Simulation summary

- maximum microcline (AlKO₈Si₃): r2SCAN high-frequency dielectric constant 2.31, lattice contribution to the permittivity ε_latt 2.85, refraction index 1.52, birefringence Δn 0.008, below-gap reflectance 0.043, α_e 13.2 Å³ per formula unit; vs experiment: refractive index 1.52 (microcline, mean of principal indices), size of the birefringence 0.007 (microcline, single crystal, average value for the natural mineral)
- BiCdF₆Li (P3̄1c, trigonal): r2SCAN shifted to the HSE06 gap direct optical absorption onset E_onset at 1 μm⁻¹ 5.96 eV, theoretical E_onset − E_g 0.35 eV, direct optical absorption onset E_onset at 10 μm⁻¹ 6.18 eV, direct contribution to the absorption coefficient at 589 nm 0.00 per μm, maximum theoretical PV efficiency for a 0.5-micrometer-thick absorber (direct absorption only) 0.0 %
- BaNi₂O₈P₂ (R3̄, rhombohedral): r2SCAN+U pressure coefficient of the band gap dE_g/dP 12.4 meV/GPa, theoretical volumetric deformation potential of the energy gap -0.88 eV, theoretical derivative of the smallest direct gap with respect to ln V -0.88 eV, d ln μ/d ln V of the magnetic moment μ 0.02, incompressibility K 70.6 GPa
- Sc8C4O (R-3m): r2SCAN bulk modulus 111 GPa
- Ni₃C(011̄2) deposited on Cr₂AlC(0001): r2SCAN+rVV10 work of separation 4.62 J/m², minimum interfacial distance 2.31 angstrom, contact potential difference 0.12 eV
- InKTe₂(211) slab (I4/mcm, tetragonal), KIn termination above Te, from the bulk band edges: HSE06 E_vac − E_CBM 3.31 eV
- Ti4W2Ge5 (Ibam): r2SCAN nearest-neighbour Ti–Ge distance 2.47 angstrom, nearest-neighbour W–Ge distance 2.59 angstrom, NN Ge–Ge separation 2.60 angstrom
- La2W2O9 (P-1): r2SCAN avg. Bader charge (La) 2.27 e, avg. Bader charge (W) 3.07 e, avg. Bader charge (O) -1.19 e
- Mo₄V₂W₃ (P3̄m1, trigonal): r2SCAN average Bader volume per V atom 10.4 Å³, average Bader volume per W atom 17.3 Å³, average Bader volume per Mo atom 16.0 Å³
- Au₃Cu/Ge(001) stack: r2SCAN interface energy E_int 0.57 J/m²
- InPt₃Si₄Y₂ (P4̄m2, tetragonal): r2SCAN colour parameter L* 72, color coordinate a* 2, CIELAB b* -2, CIE 1976 a,b chroma 2
- AgIn4AlTe8 (P-42m): r2SCAN+rVV10 G-modulus 14.7 GPa, modulus of elasticity in tension 37.8 GPa, Poisson coefficient 0.29, crystal density 5.58 g/cc, incompressibility K 29.7 GPa, elastic anisotropy (universal index) 0.82
- BC₂Mo₂ (Imm2, orthorhombic): optPBE-vdW average volume per atom 9.5 A^3/atom
- kagome Fe₃Sn₂: r2SCAN highest lattice vibrational frequency 266 1/cm, ⟨ω_ph⟩ 158 1/cm, Debye temperature from the mean lattice vibrational frequency 303 K, maximum phonon gap width Δω_max 0 1/cm, zero-point vibrational energy (ZPVE) 29.4 meV/atom, specific heat capacity at constant volume c_V (T = 298 K) 0.292 J g⁻¹ K⁻¹
- BaS(100) deposited on tetragonal ZrO₂(001): r2SCAN+rVV10 work of separation 0.630 J/m², minimum interfacial distance 2.59 angstrom, interfacial dipole shift -1.14 eV
- Rb3VTe2Se2 (Fmm2): r2SCAN with spin–orbit coupling VB spin splitting 0.00 meV, spin-splitting coefficient α_VB 0.09 eV Å, conduction band spin-splitting energy 0.00 meV, spin-splitting strength α in the conduction band 0.06 eV Å
- RbLiNpBr5 (C2/c): HSE06 theoretical minimum direct band gap 3.79 eV
- wurtzite AlN (P63mc), vacancy of N next to interstitial H: HSE06 (remark: the atom fills the vacancy) association energy (positive if bound) for p-type limit, E_F = E_v -0.40 eV, association energy (positive if bound) for E_F = E_v + E_g/2 1.35 eV
- K₂Li₂Se₄Ti (C222, orthorhombic): CHGNet 0.3.0+D3(BJ) (machine-learned potential) average volume per atom 24.7 A^3/atom
- AlFe₁₄Mn (Cmmm, orthorhombic), +1.5% uniaxial strain along [001]: PBEsol lattice constant a 5.553 angstrom, unit cell dimension b 7.915 angstrom, unit cell dimension c 8.025 angstrom, crystal density 8.134 g/cc, avg. NN distance r_NN 2.412 angstrom, shortest Al–neighbor distance in the first coordination shell 2.417 angstrom
- KMnO₂ (P2₁/m, monoclinic): r2SCAN+U avg. Bader charge (K) 0.83 e, avg. Bader charge (Mn) 1.72 e, avg. Bader charge (O) -1.28 e
- FeMg₃O₄ (C2/m, monoclinic): r2SCAN+U main component V_zz of the EFG tensor at Fe 16.0 ×10²¹ V/m², iron electric field gradient (EFG) asymmetry parameter 0.06
- CuGa₄PtSc₂ (Amm2, orthorhombic): r2SCAN elastic constant C44 52.9 GPa, elastic constant C55 78.3 GPa, elastic constant C66 97.1 GPa
- AlBiGaP (P3m1, trigonal): vdW-DF3-opt2 ΔH_f -0.14 eV/atom
- AgP2BiSe6 (R-3), sheet, 2 layers: LDA effective mass of electrons 0.18 m_0
- CsMnNa₂O₄ (I4̄2m, tetragonal): r2SCAN+U modulus of the sodium nuclear quadrupole coupling e²Qq/h 3.75 MHz, maximum sodium nuclear quadrupole resonance (NQR) frequency 1.88 MHz, main component V_zz of the EFG tensor at Mn -1.55 ×10²¹ V/m², manganese electric field gradient (EFG) asymmetry parameter 0.00, modulus of the manganese nuclear quadrupole coupling e²Qq/h 12.3 MHz, maximum manganese nuclear quadrupole resonance (NQR) frequency 3.70 MHz
- CoIrNb (P6₃/mmc, hexagonal): r2SCAN main component V_zz of the EFG tensor at Nb 4.75 ×10²¹ V/m², niobium electric field gradient (EFG) asymmetry parameter 0.00, modulus of the niobium nuclear quadrupole coupling e²Qq/h 36.8 MHz, maximum niobium nuclear quadrupole resonance (NQR) frequency 6.13 MHz, main component V_zz of the EFG tensor at Co 6.26 ×10²¹ V/m², cobalt electric field gradient (EFG) asymmetry parameter 0.00
- Bi₀.₄₆Al₀.₄Te₀.₁₄O₁.₅₇ glass: r2SCAN+rVV10 (remark: a learned potential made the glass) 300 K min. thermal conductivity (Cahill-Pohl) 0.65 W/(m·K), high-T Cahill-Watson-Pohl minimum thermal conductivity 0.69 W/(m·K), longitudinal sound speed c_L 3.56 km s⁻¹, v_T 1.99 km s⁻¹
- Ti4Ge3Si (P21/m), (100) surface, ending in 2 Ti over 2 Ge: r2SCAN surface energy 1.49 J/m²
- cubic CsF₃Mn (Pm3̄m, cubic): r2SCAN+U 1D u_rms(Cs) at 0 K 0.041 angstrom, 1D u_rms(Mn) at 0 K 0.044 angstrom, 1D u_rms(F) at 0 K 0.067 angstrom
- F₆SrZr (Cmme, orthorhombic), substitutional S impurity at the F site (SF), site 8m at 0 0.08 0.15, in the growth that favours it most: r2SCAN with HSE06 band edges (remark: further charges may be stable) defect formation energy at mid-gap 2.84 eV
- Rb2LiNiF6 (I4/mmm): r2SCAN+U m_e* in the ab plane 7.0 m_0